## Cr(BF4)2 (C2/c)
HSE06 hybrid DFT results
electronic permittivity: 1.87
refractive index: 1.37
birefringence: 0.032
reflectance below the gap: 0.024
electronic polarisability: 7.18 Å³ per formula unit

## Y$_{4}$Zr$_{3}$O$_{12}$ (No. 2), Co incorporated on the Zr sublattice, 1a site at x = 0, y = 0, z = 0, growth conditions giving the lowest defect formation energy
r²SCAN with HSE06 band edges results
formation energy with Fermi level at valence band top (charge -3): 12.47 eV

## L12 Ti$_{3}$Al
r2SCAN meta-GGA results
electrons per atom (filled shells, Ti 3d): 3.0
band centre from the Fermi level (filled shells, Ti 3d): -1.28 eV
electrons per atom (filled shells, Al 3p): 2.6
band centre from the Fermi level (filled shells, Al 3p): -2.50 eV

## Pt$_{7}$CuBi$_{2}$Sb$_{2}$ (No. 139)
r2SCAN meta-GGA results
calculated band gap: 0.00 eV

## ordered Hg$_{0.2}$Cd$_{0.8}$Te (No. 160)
HSE06+D3 results
net magnetic moment: 0.00 μB per atom

## Sc$_{3}$B (No. 62)
r2SCAN meta-GGA results
largest atomic moment: 0.30 μB
magnetisation: 0.30 T
size of the spin polarisation at Fermi level: 76 %
lead of parallel spins over the best other order: 29 meV per magnetic atom

## K3Ag (Fm-3m)
r2SCAN meta-GGA results
states at the Fermi level: 0.41 per eV per atom

## Ca$_{3}$Hf$_{2}$ZrP$_{6}$ (No. 12)
r2SCAN meta-GGA results
wavelength (dip in reflectance): 420 nm
reflectance (dip in reflectance): 27 %

## Ba$_{3}$La$_{3}$YSe$_{8}$ (No. 166)
r²SCAN+rVV10 results
volume: 32.8 Å³ per atom

## CsNaSi$_{2}$O$_{5}$ (No. 33)
HSE06 hybrid DFT results
calculated band gap: 6.34 eV

## Pd$_{6}$Zn$_{5}$As (No. 71)
r2SCAN meta-GGA results
plasma frequency: 4.60 eV
rms Fermi velocity: 5.97 ×10⁵ m/s
resistivity times mean free path: 14.6 ×10⁻¹⁶ Ω m²
lowest plasma frequency: 3.32 eV
highest plasma frequency: 5.28 eV
resistivity times mean free path along best axis: 11.3 ×10⁻¹⁶ Ω m²

## Pd6BP (R-3)
r2SCAN meta-GGA results
formation energy: -0.35 eV per atom